Simulation summary

Within HSE06, CaC2-II is found to have a magnetic moment per formula unit of 0.00 μB.